Computed values

Formula; Symmetry; Case; Theory; Remark; Maximum stable charge [e]; Most negative thermodynamically stable charge state [e]
zinc-blende InP; F-43m; P on In's site next to Sn on In's site; DFT-HSE06; shallow levels aren't counted; 3; 1